Calculations on Lu1 Rb2 S4 Sc1 (P2/m, #10) with r²SCAN+D3(BJ)-ATM yield a static dielectric constant of 12.1.
Calculations on Li1 O2 Rb1 Zn1 (P3m1, #156) (on the lattice of KLiZnO2) with PBEsol yield a minimum optical phonon frequency ω_min at the Γ point (imaginary modes negative) of 100.0 cm^-1, a ⟨ε_∞⟩ of 3.862, a direction-averaged n(0) of 1.965 and a refractive index difference n_e − n_o of 0.018.